First-principles data

gamma-ZrH in P42/mmc by rSCAN → volume of the conventional unit cell 52.29 Å³, number of atoms in the cell 4, volume per atom 13.07 Å³
FeCo2Pt5 in Cmmm, No. 65 by SevenNet-0 (machine-learned potential) → cell volume (16 atoms) 226.3 Å³
Y6SbP3S2 in C2/m by r2SCAN → volume of the conventional unit cell 564.5 Å³, number of atoms in the cell 24, volume per atom 23.52 Å³
RbSb in P212121, No. 19 by HSEsol → volume of the conventional unit cell 667.7 Å³, number of atoms in the cell 16
La2Ru3RhGe4 in P-4m2, No. 115 by r2SCAN → conventional cell volume (Z = 1) 188.0 Å³
GaTaO4 in I41md, No. 109 by r2SCAN → conventional cell volume (24 atoms) 261.1 Å³
YTaRu2 in P4/mmm, No. 123 by r2SCAN → cell volume V 70.28 Å³, number of formula units Z 1
CdPb3S3Se in R3m, No. 160 by r2SCAN → conventional cell volume (hexagonal axes, 24 atoms) 614.5 Å³, volume per atom 25.60 Å³